DFT results

AlTa2V3 [#166] was studied in r²SCAN, where its cohesive energy equals 5.76 eV/atom, its states at Fermi level equals 0.94 per eV per atom, its unenhanced Sommerfeld coefficient equals 13.26 mJ/(mol K²), its density equals 9.96 g/cm³ and its formation energy with spin-orbit coupling equals -0.176 eV/atom.
Sc6FeZn5 [Immm] was studied in r²SCAN, where its energy above hull equals 32 meV/atom, its cohesive energy equals 3.35 eV/atom, its states at Fermi level equals 0.65 per eV per atom, its unenhanced Sommerfeld coefficient equals 18.4 mJ/(mol K²) and its density equals 5.00 g/cm³.
Within r²SCAN, AgCaSnY [#216] is found to have an energy above hull of 50 meV/atom, a cohesive energy of 3.67 eV/atom, a states at Fermi level of 0.39 per eV per atom, an unenhanced Sommerfeld coefficient of 3.68 mJ/(mol K²), a density of 5.75 g/cm³ and a formation energy with spin-orbit coupling of -0.591 eV/atom.
Ga3MnPt4Sr2 [#115] was studied in r²SCAN, where its energy above hull equals 9 meV/atom, its cohesive energy equals 4.69 eV/atom, its states at Fermi level equals 0.46 per eV per atom, its unenhanced Sommerfeld coefficient equals 10.9 mJ/(mol K²), its density equals 10.31 g/cm³ and its formation energy with spin-orbit coupling equals -0.864 eV/atom.
Within r2SCAN+rVV10, IrPt2Se6 [#12] is found to have an energy above hull of 53 meV/atom, a cohesive energy of 4.39 eV/atom, a states at Fermi level of 0.31 per eV per atom, an unenhanced Sommerfeld coefficient of 6.57 mJ/(mol K²), a density of 8.94 g/cm³ and a formation energy with spin-orbit coupling of -0.380 eV/atom.
Within r²SCAN, GeLiNbO5 [#62] is found to have a vibrational entropy (50 K) of 8.8 J/(mol K), a vibrational entropy (100 K) of 35.2 J/(mol K), a vibrational entropy (200 K) of 96.0 J/(mol K), a vibrational entropy (298 K) of 148.8 J/(mol K), a vibrational entropy (600 K) of 264.8 J/(mol K) and a vibrational entropy (1000 K) of 360.8 J/(mol K).
Pt2SbTe3 [#164] was studied in r2SCAN+rVV10, where its energy above hull equals 42 meV/atom, its cohesive energy equals 4.17 eV/atom, its states at Fermi level equals 0.32 per eV per atom, its unenhanced Sommerfeld coefficient equals 4.50 mJ/(mol K²), its density equals 10.13 g/cm³ and its formation energy with spin-orbit coupling equals -0.389 eV/atom.
Within PBEsol+DMFT, BCo [#194] is found to have an electronic heat capacity coefficient γ of 1.154 mJ/(mol K²). Experimentally, BCo (Pnma) has a Sommerfeld coefficient of 0.66 mJ/(mol K²).